## Ca1 O6 Pd1 Se1 (P312)
r²SCAN results
remark: signs depend on the cell's orientation
piezoelectric strain constant d14: 0.6 pC/N
piezoelectric strain constant d22: -1.7 pC/N

## GaAlN2 (Pmc21)
r²SCAN results
remark: signs depend on the cell's orientation
piezoelectric strain constant d15: -2.9 pC/N
piezoelectric strain constant d24: -2.9 pC/N
piezoelectric strain constant d31: -1.6 pC/N
piezoelectric strain constant d32: -1.6 pC/N
piezoelectric strain constant d33: 3.3 pC/N